compound & space group & theory & remark & Pugh's ductility index (B/G) & longitudinal speed of sound [km/s] & transverse speed of sound [km/s] & average sound speed v_avg [km/s] & Debye temp. [K] & κL,min [W/m·K] \\
\hline
YIr₂In₇ & I4/mmm & r²SCAN & metallic, and in good metals electrons carry most of the heat & 2.26 & 3.86 & 2.04 & 2.28 & 240 & 0.55 \\
WIr₃Ga₂ & P4/mmm & r²SCAN & metallic, and in good metals electrons carry most of the heat & 2.36 & 4.95 & 2.57 & 2.88 & 354 & 0.96 \\